crystal  symmetry  functional  unit cell volume (40 atoms) [Å³]
CrBiO3  I-42d  PBE+U  520.0